Q: What does r2SCAN meta-GGA give for NpNiSn (Pnma)?
A: The average volume per atom is 20.9 Å3/atom.

Q: What does r2SCAN meta-GGA give for TiTaMo6 (P4/mmm)?
A: The elastic tensor component C11 is 363 GPa, the elastic tensor component C12 is 214 GPa, the elastic tensor component C13 is 155 GPa, the elastic tensor component C33 is 424 GPa, the elastic tensor component C44 is 73.3 GPa and the elastic tensor component C66 is 134 GPa.

Task: estimate the r2SCAN+rVV10 result for C15H14ClCuN3O6 (P-1).
Answer: Cl quadrupolar coupling constant C_Q (absolute value) 69.3 MHz and maximum chlorine nuclear quadrupole resonance (NQR) frequency 34.6 MHz

Task: estimate the HSE12s result for Sm2CN2O2 (P-3m1).
Answer: net magnetization 1.43 Bohr magnetons per atom

Q: What does r2SCAN+rVV10 give for C15H15I2NO4S2 (P-1)?
A: The number of electrons in occupied 2p states per N atom is 3.3, the DOS-weighted average of E − E_VBM over occupied N 2p states is -4.14 eV, the number of electrons in occupied 3p states per S atom is 3.8, the DOS-weighted average of E − E_VBM over occupied S 3p states is -4.02 eV, the number of electrons in occupied 5p states per I atom is 4.9 and the DOS-weighted average of E − E_VBM over occupied I 5p states is -2.60 eV.

Q: What does r2SCAN+rVV10 give for Li3Mg5GeBi3 (R3m)?
A: The convex hull distance ΔE_hull is 21 meV per atom, the atomization energy per atom is 2.60 eV per atom, the ρ is 4.76 g/cm3 and the formation energy E_f calculated with spin–orbit coupling (SOC) is -0.442 eV per atom.

Q: What does r2SCAN meta-GGA give for BaMgPt (P4/nmm)?
A: The R at λ = 450 nm is 40 %, the R at λ = 550 nm is 46 %, the R at λ = 633 nm is 57 % and the R at λ = 650 nm is 58 %.

Q: What does rVV10 give for the point defect Y_Nb (site 2 of 2) in niobium diselenide (P63/mmc) (1 out of 12)?
A: The density of states within about 0.4 eV of the Fermi energy is 0.627 states/eV per atom.

Task: estimate the mBEEF result for ScFeO3 (Amm2) (lattice parameters set to TiFeO3 values).
Answer: net magnetization 1.00 Bohr magnetons per atom

Task: estimate the HSE06 hybrid DFT result for SrZn2AsN (Cmcm).
Answer: calculated band gap 0.68 eV

Task: estimate the vdW-DF2 result for a W5Mo(110) slab (C2/m) (12.0 Å thick).
Answer: density of states within about 0.2 eV of the Fermi energy 0.754 states/eV per atom

Q: What does r2SCAN meta-GGA give for LaMg2CuAu4 (R-3m)?
A: The Re ε_r at 633 nm wavelength is -17 and the imaginary permittivity ε″ at 633 nm is 17.